DFT results

RhWTa₄ [No. 123]; r2SCAN; shear modulus: 74.0 GPa; E: 201 GPa; Poisson ratio: 0.36; crystal density: 16.6 g/cc; incompressibility K: 239 GPa; universal elastic anisotropy (AU): 0.27
InSnF3 [Cmcm]; r2SCAN+rVV10; C44: 1.6 GPa; C55: 18.8 GPa; C66: 12.4 GPa
ordered Pt₂Ge₀.₅Si₀.₅ [No. 123]; r2SCAN+SOC; enthalpy of formation: -0.6 eV/atom
CaAg4Sn12 [Im-3]; r2SCAN; Ca 3d partial density of states at the Fermi level per eV per Ca atom: 0.19; Ag 4d partial density of states at the Fermi level per eV per Ag atom: 0.044; Sn 5s partial density of states at the Fermi level per eV per Sn atom: 0.054; Sn 5p partial density of states at the Fermi level per eV per Sn atom: 0.47